{"compound": "Ir1 Sb1 Sc1 Te5", "space_group": "#11", "method": "r2SCAN+rVV10", "magnetic moment [μB per formula unit]": 0.00}
{"compound": "Pd2OCl2", "space_group": "I41/amd", "method": "HSE06", "magnetic moment [μB per formula unit]": 0.00}
{"compound": "orthorhombic cobalt monophosphide", "method": "PBE", "magnetic moment [μB per formula unit]": 0.00}
{"compound": "Be15 Mg1 S8 Se8", "space_group": "#42", "method": "r2SCANh", "magnetic moment [μB per formula unit]": 0.00}
{"compound": "Gd5 Ir1 La1 Se2", "space_group": "#38", "method": "HSE06", "remark": "another spin order may be lower", "magnetic moment [μB per formula unit]": 38.78}
{"compound": "Au1 Cs1 H3", "space_group": "#139", "method": "r2SCAN+rVV10", "magnetic moment [μB per formula unit]": 0.00}
{"compound": "filled skutterudite PrOs4P12", "method": "PBEsol", "remark": "other calculations of this phase find no net moment", "magnetic moment [μB per formula unit]": 1.45}
{"compound": "Se5 Ti2", "space_group": "#63", "method": "r2SCAN+rVV10", "magnetic moment [μB per formula unit]": 0.00}
{"compound": "Li1 Rb1 S1", "space_group": "#129", "method": "r2SCAN", "magnetic moment [μB per formula unit]": 0.00}
{"compound": "K3MnZr2Te6", "space_group": "C2/m", "method": "r2SCAN+rVV10", "magnetic moment [μB per formula unit]": 0.00}
{"compound": "LiCu2TaSe4", "space_group": "I-42m", "method": "r2SCAN+rVV10", "magnetic moment [μB per formula unit]": 0.00}
{"compound": "lanthanum oxytelluride", "space_group": "#164", "method": "r2SCAN+rVV10", "magnetic moment [μB per formula unit]": 0.00}
{"compound": "Si2 Tl5", "space_group": "#139", "method": "r2SCAN", "magnetic moment [μB per formula unit]": 0.00}
{"compound": "Bi2 Mn1 O8 Pt1", "space_group": "#65", "method": "PBEsol", "remark": "other calculations of this phase find no net moment", "magnetic moment [μB per formula unit]": 2.93}
{"compound": "As1 O6 Sb3", "space_group": "#2", "method": "r2SCAN", "magnetic moment [μB per formula unit]": 0.00}
{"compound": "Co3Pt", "space_group": "I4/mmm", "method": "LDA", "magnetic moment [μB per formula unit]": 5.19}